We ran r²SCAN on LiRhIn2 (Fm-3m) and found that its distance between the nearest lithium and indium atoms is 2.80 Å and its distance between the nearest rhodium and indium atoms is 2.80 Å.

We ran r²SCAN on Eu2RhIr3 (R-3m) and found that its distance between nearest iridium atoms is 2.68 Å, its distance between the nearest rhodium and iridium atoms is 2.70 Å and its distance between the nearest europium and rhodium atoms is 3.14 Å.

We ran r²SCAN on AgAu2O4 (I41/a) and found that its distance between the nearest gold and oxygen atoms is 2.00 Å and its distance between the nearest silver and oxygen atoms is 2.22 Å.

We ran r²SCAN on Cu2(SO4)3 (C2/c) and found that its distance between the nearest sulfur and oxygen atoms is 1.42 Å and its distance between the nearest copper and oxygen atoms is 1.85 Å.

We ran r²SCAN on LaSc2MgAu4 (R-3m) and found that its distance between the nearest magnesium and gold atoms is 2.72 Å, its distance between the nearest scandium and gold atoms is 2.83 Å and its distance between the nearest lanthanum and gold atoms is 3.22 Å.

When CaOBr2 (Cm) is calculated with r²SCAN, the distance between the nearest oxygen and bromine atoms is 1.88 Å, the distance between the nearest calcium and oxygen atoms is 2.37 Å and the distance between the nearest calcium and bromine atoms is 2.94 Å.

When Na2NpSnO6 (P21/c) is calculated with r²SCAN, the distance between the nearest neptunium and oxygen atoms is 2.06 Å, the distance between the nearest tin and oxygen atoms is 2.06 Å and the distance between the nearest sodium and oxygen atoms is 2.37 Å.

We ran r2SCAN+rVV10 on BaPd2InSb (P4/nmm) and found that its distance between the nearest palladium and indium atoms is 2.71 Å, its distance between the nearest palladium and antimony atoms is 2.72 Å and its distance between the nearest barium and palladium atoms is 3.51 Å.